{"formula": "La2TiO5", "sg": "Pnma", "xc": "HSE06", "calculated Eg [eV]": 5.12}
{"formula": "cubic TaCu3", "sg": "#221", "xc": "rev-vdW-DF2", "calculated Eg [eV]": 0.00}
{"formula": "beta-trilithium antimonide", "case": "+2% biaxial strain in the (001) plane", "xc": "PBE0", "calculated Eg [eV]": 1.61, "experimental value": "unstrained Li3Sb (β, Fm-3m): band gap 1.25 eV"}
{"formula": "tetragonal Cs2HfBr5I", "sg": "#107", "case": "+2% uniaxial strain along [110]", "xc": "r²SCANh", "calculated Eg [eV]": 3.73}
{"formula": "In4SnC2Se", "sg": "P-6m2", "xc": "optB86b-vdW", "calculated Eg [eV]": 0.00}
{"formula": "tetragonal Ti4P5", "sg": "#87", "xc": "r2SCAN", "calculated Eg [eV]": 0.00}
{"formula": "SrAg4As2", "sg": "R-3m", "xc": "HSE06", "calculated Eg [eV]": 0.00}
{"formula": "tetragonal UCo2Ge2", "sg": "#123", "xc": "HSE06", "calculated Eg [eV]": 0.00, "experimental value": "UCo2Ge2 (HT modification, P4/nmm): band gap 0 eV (a metal, no gap)"}
{"formula": "monoclinic Sc2InAl3N6", "sg": "#6", "xc": "LDA", "calculated Eg [eV]": 1.34}
{"formula": "orthorhombic Bi2CuScS5", "sg": "#36", "xc": "HSE06", "calculated Eg [eV]": 1.68}
{"formula": "rhombohedral BaTaN2", "sg": "#166", "xc": "optB88-vdW", "calculated Eg [eV]": 0.00}
{"formula": "monoclinic RbTlSiTe2S", "sg": "#12", "xc": "r²SCAN+rVV10", "calculated Eg [eV]": 1.86}
{"formula": "trigonal KInSnCl6", "sg": "#149", "xc": "HSE06", "calculated Eg [eV]": 3.64}
{"formula": "NbMo3SSe7", "sg": "Pm", "xc": "vdW-DF-C09", "calculated Eg [eV]": 0.00}
{"formula": "FeSi2", "sg": "Cmce", "xc": "MS2", "calculated Eg [eV]": 1.26, "experimental value": "band gap 0.83 eV (β, single crystal, indirect, p-type, extrapolated to 0 K, exciton binding energy of 12.6 meV assumed, optical absorption)"}
{"formula": "monoclinic Li2Dy2ZrS6", "sg": "#12", "xc": "HSE06", "remark": "4f levels left out", "calculated Eg [eV]": 2.50}